Simulation summary

P_S in CdI2-type HfS2 was studied in HSE06, where its zero phonon line (electron capture at charge 0) equals 1.28 eV, its relaxation energy (electron capture at charge 0) equals 0.49 eV, its mean phonon energy (electron capture at charge 0) equals 27 meV, its lower bound on the Huang Rhys factor (electron capture at charge 0) equals 18.1, its classical barrier to nonradiative capture (electron capture at charge 0) equals 0.32 eV and its emission peak if radiative (electron capture at charge 0) equals 0.79 eV.
Within HSE06, Y2AgAuTe [P-6m2] (at 1.5 GPa) is found to have a volume of 26.1 Å³ per atom.
hexagonal BaNbO3 [P63/mmc] was studied in r²SCAN, where its net moment equals 0.00 μB per atom.
Within r²SCAN, Sr4AgTi3O12 [Im-3m] is found to have a calculated band gap of 0.00 eV.
monoclinic AgBO2 [Cc] was studied in r²SCAN, where its powder d equals 1.54 pm/V, its largest d with pump and harmonic polarised alike equals 2.21 pm/V and its Miller ratio equals 0.127 pm/V.
orthorhombic BaH2Br4 [Fdd2] was studied in r2SCAN+rVV10 shifted to the HSE06 gap, where its refractive index at 589 nm (along a) equals 1.88, its refractive index at 589 nm (along b) equals 1.98 and its refractive index at 589 nm (along c) equals 1.75.
Within r2SCAN+U, rhombohedral Mg2Mn3O8 [R3m] is found to have an other spins edge below the valence band top of 0.32 eV and an other spins edge above the conduction band bottom of 0.60 eV.
Within HSE06 with spin–orbit coupling, hole transport in hexagonal ordered Ba0.5Ca0.5As [P-6m2] is found to have a Seebeck coefficient at 300 K (doping 1e+18 per cm³) of 433 μV/K, a Seebeck coefficient at 300 K (doping 1e+19 per cm³) of 240 μV/K, a Seebeck coefficient at 300 K (doping 1e+20 per cm³) of 89 μV/K and a Seebeck coefficient at 300 K (doping 1e+21 per cm³) of 33 μV/K.
Within r2SCAN+rVV10 with HSE06 band edges, In_Se in orthorhombic BaIn2Se4 [Fddd] (site 32h at 0.02 0.09 0.75) (remark: further charges may be stable) is found to have a unpaired electrons (charge +3) of 0.00, a unpaired electrons (charge +2) of 1, a unpaired electrons (charge +1) of 0.00 and a unpaired electrons (charge -1) of 0.00.
Within r²SCAN, amorphous Si54Ca35La11 oxynitride with 17% N (remark: a learned potential made the glass) is found to have a static dielectric constant of 10.855.
V_O (q = 0) (3-fold site) in rhombohedral LaBi2AlO6 [R3] (30-atom cell, from the pure elements) was studied in r2SCAN+rVV10, where its defect formation energy equals 3.84 eV.
Within r2SCAN+U, monoclinic Mg3MnO2(BO3)2 [C2/m] (at 600 K) is found to have a median speed (heat carriers along the best direction) of 3.5 km/s and a median lifetime (heat carriers along the best direction) of 2.3 ps.
Within HSE06, tetragonal GePtO4 [I41md] (remark: doubtful: it includes the strain energy of another functional's geometry) is found to have an energy of formation of -1.15 eV per atom.
The (001) surface of monoclinic BeSnAsP [Cc] (outermost layer a half-occupied layer of AsP, subsurface BeSn, from the bulk band edges) was studied in HSE06, where its surface electron affinity equals 4.11 eV.
tetragonal K2NaScF6 [I4/m] was studied in r²SCAN, where its energy above hull equals 0.0 meV/atom, its cohesive energy equals 4.79 eV/atom and its density equals 2.89 g/cm³.
trigonal SrNiCoF6 [P-31c] was studied in r2SCAN+U, where its mean spins with what they induce (Ni) equals 2 μB and its mean spins with what they induce (Co) equals 3 μB.
Within PBEsol, orthorhombic ordered PbSi0.25Ge0.75 [Pmm2] is found to have a volume of 29.4 Å³ per atom.
Te-Se-Ge-S glass (29 at.% Se, 16 at.% Ge and 13 at.% S, balance Te) was studied in r2SCAN+rVV10 (remark: a learned potential made the glass), where its density equals 4.70 g/cm³.
monoclinic Ti8C2N3 [C2/m] (+0.75% biaxial strain in the (001) plane) was studied in PBEsol, where its volume equals 11.7 Å³ per atom.
Within r²SCAN, orthorhombic ZrIrSi [Pnma] is found to have a bulk modulus of 215 GPa.
orthorhombic Pt2TiO6 [P21212] was studied in HSE06, where its lattice thermal conductivity in its best direction at 300 K by the Boltzmann equation in HSE06 equals 10.89 W/(m K).
InAl4P5 [I-4] was studied in r²SCAN, where its transverse speed of sound in a polycrystal equals 4.059 km/s and its elastic Debye temperature equals 484.2 K.
tetragonal BaIrGe3 [I4mm] was studied in r²SCAN, where its resistivity at 300 K equals 28.3 μΩ cm.
rhombohedral Ba2MnGa2O6 [R-3m] was studied in PBEsol+DMFT, where its largest lasting moment of a d shell in the paramagnet equals 3.140 μB and its largest instantaneous moment of a d shell equals 3.331 μB.
rhombohedral NbSeBr [R3m] was studied in r²SCAN, where its energy above hull equals 4 meV/atom, its cohesive energy equals 4.53 eV/atom and its density equals 5.72 g/cm³.
Within r2SCAN+rVV10, SrBi5 [Cmmm] is found to have a permittivity at 633 nm (ε1) of -15 and a permittivity at 633 nm (ε2) of 27.
orthorhombic BaAg3Al2 [Cmcm] was studied in r²SCAN, where its nearest neighbours (Ag–Al) equals 2.64 Å and its nearest neighbours (Ba–Ag) equals 3.42 Å.
Within r²SCAN, the (0001) surface of rhombohedral ScFe6Ge4 [R-3m] (outermost layer a half-occupied layer of ScGe2, subsurface 3 Fe) is found to have a moment within spheres of topmost atoms (Fe) of 2.78 μB.
Within r²SCAN, tetragonal Ag2Cu2O3 [I41/amd] (at 300 K) is found to have a frequency below which heat is carried (50%) of 80 cm-1 and a frequency below which heat is carried (90%) of 271 cm-1.
rhombohedral Hf2NiSn3 [R-3m] was studied in PBEsol, where its elastic constant C44 equals 45.87 GPa, its Poisson's ratio (Hill average) equals 0.317, its longitudinal speed of sound in a polycrystal equals 4.027 km/s, its transverse speed of sound in a polycrystal equals 2.083 km/s and its elastic Debye temperature equals 258.0 K.
tetragonal CaAl4 [I4/mmm] was studied in r²SCAN, where its root mean square Fermi speed equals 0.80 ×10⁶ m/s, its coupling weighted logarithmic mean phonon energy equals 15 meV, its coupling weighted root mean square phonon energy equals 22 meV, its lambda times mean square phonon energy equals 200 meV², its phonon energy below which half of lambda lies equals 14 meV and its highest phonon energy equals 50 meV.
monoclinic Sr2Ir(OH)8 [P21/c] was studied in r²SCAN, where its electron mass (along a) equals 4.7 m_e and its electron mass (normal to the ab plane) equals 39 m_e.